Simulation summary

* KBaP (P-62m): r2SCAN+rVV10 magnetic moment per atom 0.00 μ_B/atom
* sodium yttrium sulfide (NaYS2) (R-3m): r2SCANh magnetic moment per atom 0.00 μ_B/atom
* yttrium copper sulfide (YCuS2) (P212121): r²SCAN magnetic moment per atom 0.00 μ_B/atom
* strontium cadmium sulfide (SrCdS2) (R-3m): r²SCAN magnetic moment per atom 0.00 μ_B/atom
* PON (R32): r²SCAN magnetic moment per atom 0.00 μ_B/atom
* Ni-Cu compound NiCu (P4/mmm), in the AuCu lattice: GGA-PBE magnetic moment per atom 0.20 μ_B/atom
* vanadium manganese hydride (VMn2H6) (Immm): r²SCAN magnetic moment per atom 0.14 μ_B/atom
* YbPtIn2 (Cmcm): r²SCAN magnetic moment per atom 0.00 μ_B/atom
* calcium cobalt oxide (CaCo4O5) (C2/c): r2SCAN+U magnetic moment per atom 0.00 μ_B/atom
* BaCuVS4 (P4/nbm): GGA-PBE magnetic moment per atom 0.00 μ_B/atom
* MnFeSiO4 (P21): r2SCAN+U magnetic moment per atom 0.00 μ_B/atom
* cesium iron hydride (Cs2FeH5) (Cm): r²SCAN magnetic moment per atom 0.00 μ_B/atom
* tin tungsten oxide (SnWO3) (P-1): r2SCAN+rVV10 magnetic moment per atom 0.00 μ_B/atom
* Li2SnO3 (C2/m): r²SCAN magnetic moment per atom 0.00 μ_B/atom
* CaCu2Sn2 (P4/nmm): r²SCAN magnetic moment per atom 0.00 μ_B/atom
* LiNiSbO4 (Imma): r2SCAN+U magnetic moment per atom 0.00 μ_B/atom